DFT results

Within DFT (PBE), Cu4TiS4 (space group Cmc21) is found to have a calculated density of 4.32 g cm⁻³ and an atomisation energy per atom of 4.13 eV/atom.
H4LiW (space group I41/amd) was studied in DFT (r2SCAN), where its calculated density equals 7.97 g cm⁻³, its energy relative to competing phases equals 93 meV atom⁻¹, its atomisation energy per atom equals 3.21 eV/atom and its density of states at the Fermi level equals 0.13 per eV per atom.
Within DFT (r2SCAN), BCa2HPd6 (space group Fm-3m) is found to have a calculated density of 8.30 g cm⁻³, an atomisation energy per atom of 4.37 eV/atom and a density of states at the Fermi level of 0.187 per eV per atom.
Within DFT (PBE), Al2SiZr (space group I4/mmm) is found to have a calculated density of 4.26 g cm⁻³, an energy relative to competing phases of 29 meV atom⁻¹, an atomisation energy per atom of 4.87 eV/atom and a density of states at the Fermi level of 0.45 per eV per atom.
Within DFT (r2SCAN), AuSbSn (space group P213) is found to have a calculated density of 9.70 g cm⁻³, an energy relative to competing phases of 13 meV atom⁻¹, an atomisation energy per atom of 3.18 eV/atom and a density of states at the Fermi level of 0.32 per eV per atom.
Within DFT (r2SCAN), CsRb2LuF6 (space group P21) is found to have a calculated density of 4.65 g cm⁻³, an energy relative to competing phases of 4 meV atom⁻¹ and an atomisation energy per atom of 4.73 eV/atom.
B2Ba3Se6 (space group R-3c) was studied in r2SCAN+rVV10, where its calculated density equals 4.64 g cm⁻³, its energy relative to competing phases equals 35 meV atom⁻¹ and its atomisation energy per atom equals 4.64 eV/atom.
Within DFT (r2SCAN), NaBiTi2O6 (space group Pmc21) is found to have a calculated density of 6.06 g cm⁻³ and an energy relative to competing phases of 0 meV atom⁻¹. In the lab, Na0.5Bi0.5TiO3 (alloy, rhombohedral perovskite, R3c) shows a density of 6.01 g/cm³ (ceramic, X-ray density, powder XRD Rietveld).